Crystal & Symmetry & System & Theory & Remark & Result \\
\hline
Na2ScAsS4 & P2/m & - & MACE-MPA-0 (machine-learned potential) & - & lowest Γ-point phonon frequency excluding acoustic modes (imaginary reported as negative) -82.18 1/cm \\
Nb₂CrPt₉ & P4/mmm & - & r²SCAN with spin–orbit coupling & - & magnetic polarization J (spin only) 0.26 T \\
CoFe₃(PO₄)₄ & Pm & - & r²SCAN+U & - & electron effective mass along [100] 8.6 m_0; electron mass parallel to the b-axis 20 m_0 \\
RbKP6 & I422 & - & MACE-MPA-0 (machine-learned potential) & - & volume per atom 31.2 A^3/atom \\
SrAgScSe₃ & Pnma & - & DFT (r2SCAN) & - & formation energy from the elements -1.64 eV/atom \\
Y₅RhAu₂ & Pbam & - & DFT (r2SCAN) & metallic, and in good metals electrons carry most of the heat & ratio of bulk to shear moduli (K/G) 3.28; longitudinal sound velocity vL 3.62 km s⁻¹; sound velocity vT (shear mode) 1.69 km s⁻¹; vm 1.90 km s⁻¹; Debye temperature 193 K; lower limit of lattice thermal conductivity 0.45 W/(m K) \\
Sr2CaZn9 & R-3m & - & DFT (r2SCAN) & - & interband contribution to ε2 at 0.5 eV 140; interband contribution to ε2 at 0.75 eV 82; interband contribution to ε2 at 1 eV 45; interband contribution to ε2 at 1.25 eV 35; interband contribution to ε2 at 1.5 eV 23; interband contribution to ε2 at 2 eV 10 \\
B2 CoGa & Pm-3m & Ta substituting for Ga, 1 in 16 & BEEF-vdW & - & average DOS within approximately ±0.4 eV of the Fermi level 0.549 states/eV per atom; DOS spin polarization near EF 21.25 %; total spin moment ms of the cell 4.527 Bohr magnetons; maximum atom-resolved spin moment 0.379 Bohr magnetons \\